Computed values

When Cd substituting for Ag in Pt3Ag (I4/mmm) (1 in 8) is calculated with r2SCAN+SOC (remark: doubtful: it includes the strain energy of another functional's geometry), the substitution energy is -0.89 eV.
We ran r2SCAN+rVV10 on Se_S (site 1 of 3) in β-indium sulphide (1 out of 24) and found that its substitution energy is 0.41 eV.
When Li_Zr (3-fold site) in hexagonal zirconium(II) oxide (1 out of 18) is calculated with PBEsol, the substitution energy is 2.18 eV.
When Ag_Mg in GaAuMg2Sr (I4mm, tetragonal) (1 out of 10) is calculated with TM (remark: doubtful: it includes the strain energy of another functional's geometry), the substitution energy is 0.26 eV.
When Fe_Cu in Cu4ScLa (Cmmm, orthorhombic) (1 out of 16) is calculated with optB88-vdW (remark: doubtful: it includes the strain energy of another functional's geometry), the substitution energy is 1.00 eV.
When Zr substituting for Ta (site 1 of 2) in MnTa2S4Se2 (P3m1) (1 in 8) is calculated with PBEsol (remark: not the ground state; doubtful: it includes the strain energy of another functional's geometry), the substitution energy is -0.43 eV.
We ran PET-OMAD-S (machine-learned potential) on Cd_Zn (site 2 of 4) in Zn7BeTe8 (Amm2, orthorhombic) (1 out of 14) and found that its substitution energy is 0.09 eV.
We ran r2SCAN on Co_Ni in Al10NiMo (R-3, rhombohedral) (1 out of 4) and found that its substitution energy is 0.00 eV.
We ran HSE06 on Sn_Mo in rhombohedral molybdenum diboride (1 out of 8) and found that its substitution energy is 5.46 eV.
We ran LDA on Li substituting for Pd (next to 3 Ca and 6 In) in CaPdIn (P31m) (1 in 9) (remark: doubtful: it includes the strain energy of another functional's geometry) and found that its substitution energy is 1.18 eV.
When Ti substituting for Mo (next to 4 Mo, 2 Ta and 2 W) in Ta2W3Mo3 (Pmm2) (1 in 12) is calculated with r2SCAN+SOC (remark: doubtful: it includes the strain energy of another functional's geometry), the substitution energy is -0.10 eV.
We ran PBEsol on P_C in Ti2MgC (R3m, rhombohedral) (1 out of 7) and found that its substitution energy is 0.36 eV.
We ran r2SCAN on Al substituting for Ga (site 3 of 3) in Ca2Zn3Ga4Si (C222) (1 in 12) and found that its substitution energy is 0.30 eV.
We ran MACE-MPA-0 (machine-learned potential) on Ni substituting for Pt in La3Pt2Zn4 (C2/m) (1 in 6) and found that its substitution energy is 1.65 eV.
We ran r2SCAN on Mo_Zr in Cu5Zr (P6/mmm, hexagonal) (1 out of 6) and found that its substitution energy is 2.79 eV.
When Li substituting for Ti in B2 TiCo (Pm-3m) (1 in 16) is calculated with PBEsol, the substitution energy is 0.75 eV.
We ran rVV10 on Br_Te in V2Te (P4/nmm, tetragonal) (1 out of 8) and found that its substitution energy is -0.28 eV.
We ran optB88-vdW on H_O (6-fold site) in Nb2SrBa3O9 (P-3m1, trigonal) (1 out of 18) (remark: doubtful: it includes the strain energy of another functional's geometry) and found that its substitution energy is 5.07 eV.
When P_Se in Cd3MgSe4 (P-43m, cubic) (1 out of 16) is calculated with vdW-DF-cx (remark: doubtful: it includes the strain energy of another functional's geometry), the substitution energy is 2.29 eV.
We ran HSE06 on Zn_Cr (site 2 of 2) in Cr3RhS6 (R-3, rhombohedral) (1 out of 9) and found that its substitution energy is 2.43 eV.
When Ta_W (12-fold site) in β-wolfram (1 out of 32) is calculated with AM05 (remark: doubtful: it includes the strain energy of another functional's geometry), the substitution energy is 0.14 eV.
When Pb_Sb in InCu4Sb (F-43m, cubic) (1 out of 4) is calculated with PET-MAD-S 1.6+D3(BJ) (machine-learned potential), the substitution energy is -0.01 eV.
We ran HSE06 on Br_Ge (4-fold site) in Al6Ge5 (R-3c, rhombohedral) (1 out of 20) and found that its substitution energy is 1.62 eV.
We ran OFR2 on P_Si in Sc2SiTe (R-3m, rhombohedral) (1 out of 7) (remark: doubtful: it includes the strain energy of another functional's geometry) and found that its substitution energy is -2.08 eV.
We ran PET-OMAD-S (machine-learned potential) on Sb substituting for Se in Pb2SeS (P4/mmm) (under +0.75% of biaxial strain in the (001) plane, 1 in 8) and found that its substitution energy is 1.56 eV.
We ran PBEsol on Sb_Pt in Pt2B (P63/mmc, hexagonal) (1 out of 16) and found that its substitution energy is 0.94 eV.
When Zr substituting for Y (next to 4 P) in Y4AsP2 (P21/m) (1 in 16) is calculated with HSE06, the substitution energy is 1.06 eV.
We ran r2SCAN on Ge_C in CV2 (P-3m1, trigonal) (1 out of 9) and found that its substitution energy is 4.92 eV.
We ran r2SCAN on Cr_Al in AlCo2Ta (Fm-3m, cubic) (1 out of 8) and found that its substitution energy is 1.55 eV.
When S_O in H4CrO2Cl2 (C2/m, monoclinic) (1 out of 6) is calculated with r2SCAN (remark: not the ground state; doubtful: the cell's symmetry or starting geometry may have kept it from a lower structure), the substitution energy is 3.27 eV.
We ran LDA on Si substituting for Al in Zr5AlSn3 (P63/mcm) (1 in 4) (remark: doubtful: it includes the strain energy of another functional's geometry) and found that its substitution energy is -1.17 eV.
When Ba_Sr in BiScSr2O6 (P21/c, monoclinic) (1 out of 8) is calculated with r2SCAN+rVV10+SOC (remark: doubtful: it includes the strain energy of another functional's geometry), the substitution energy is 0.20 eV.